Computed values

Task: estimate the r2SCAN+U+rVV10 fit to orders, Monte Carlo result for MnCl2 (Pnnm).
Answer: Néel temperature from energy mapping 105 K
Measurements on MnCl2 (CdCl2 type, R-3m) find a Néel temperature of 1.96 K (zero field, upper of two transitions).